DFT results

Compound; Symmetry; Functional; Result
Sr2PdPtO6; R-3; r²SCAN; "electron Fröhlich coupling constant 1.47; e⁻ polaron binding energy 38 meV; polaron effective mass m*_p (electron) 3.6 mₑ; ⟨ħω_LO⟩ 25 meV"
BiCa₄OSb; I4mm; r²SCAN+rVV10 and r²SCAN; "electron Fröhlich coupling constant 0.840; e⁻ polaron binding energy 24 meV; polaron effective mass m*_p (electron) 0.28 mₑ; Fröhlich coupling constant α for holes 0.936; hole-polaron binding energy E_b 27 meV; m* (hole polaron) 0.39 mₑ"
BaSe₃; P-42₁m; r²SCAN+rVV10 and r²SCAN; "electron Fröhlich coupling constant 1.23; e⁻ polaron binding energy 21 meV; polaron effective mass m*_p (electron) 0.57 mₑ; Fröhlich coupling constant α for holes 2.12; hole-polaron binding energy E_b 36 meV; m* (hole polaron) 2.6 mₑ"
O₅Pb₂W; C2/m; r²SCAN; "electron Fröhlich coupling constant 4.28; e⁻ polaron binding energy 146 meV; Fröhlich coupling constant α for holes 6.92; ⟨ħω_LO⟩ 32 meV"
AgAl3As2Se2; P-4m2; r²SCAN; "electron Fröhlich coupling constant 0.265; e⁻ polaron binding energy 10 meV; polaron effective mass m*_p (electron) 0.17 mₑ; Fröhlich coupling constant α for holes 0.608; hole-polaron binding energy E_b 23 meV; m* (hole polaron) 1.0 mₑ"
Ag₃GaIn₂Se₆; C2; r²SCAN+rVV10 and r²SCAN; "electron Fröhlich coupling constant 0.214; e⁻ polaron binding energy 5.1 meV; polaron effective mass m*_p (electron) 0.077 mₑ; Fröhlich coupling constant α for holes 0.481; hole-polaron binding energy E_b 11 meV; ⟨ħω_LO⟩ 24 meV"
Zr2NiRuBi2; I-42d; r²SCAN; "electron Fröhlich coupling constant 0.271; e⁻ polaron binding energy 7.8 meV; polaron effective mass m*_p (electron) 0.70 mₑ; Fröhlich coupling constant α for holes 0.232; hole-polaron binding energy E_b 6.7 meV; m* (hole polaron) 0.51 mₑ"